Ta2CN (P-6m2), (11-20) surface, 7.4 Å film by DFT-LDA => electron work function 4.27 eV
orthorhombic ZrPtSi (Pnma, orthorhombic), (100) slab, Zr-terminated, with Pt beneath by r²SCAN => electron work function 2.76 eV
V3Co20B6 (Fm-3m), (100) surface, ending in B over 4 Co by r²SCAN => electron work function 4.88 eV
NiPt2 (I4/mmm), (103) surface, ending in NiPt2 over NiPt2 by r²SCAN => electron work function 5.23 eV